First-principles data

cubic YB6 in Pm-3m, #221 ((001) plane strained biaxially by +4.5%) was studied in r2SCAN, where its calculated electronic band gap equals 0.00 eV.